Within r²SCAN, NiMnLa2Si4 [Amm2, #38] is found to have an E_f of -0.7 eV/atom.

Within r²SCAN, AuK5I3Br [Cm, #8] is found to have an E_f of -1.6 eV/atom.

Within Boltzmann equation in r2SCAN, In5As3S3 [Cm, #8] (temperature: 300) is found to have an average κL (r2SCAN, 300 K) of 6.65 W/mK, a lattice thermal conductivity along the least conductive direction at room temperature (BTE, r2SCAN) of 5.72 W/mK, a ratio of maximum to minimum directional lattice thermal conductivity at room temperature from the Boltzmann transport equation with the r2SCAN functional of 1.27, a mean relative phonon linewidth at room temperature (BTE, r2SCAN) of 1.28 % and a proportion of κL due to wave-like phonon tunnelling at room temperature (Boltzmann equation, r2SCAN) of 1.12 %.

Within r²SCAN, 237Np Mössbauer spectroscopy of Np3AcRb4O12 [C2/m, #12] is found to have a ⟨δ⟩ relative to NpAl2 of -50 mm/s.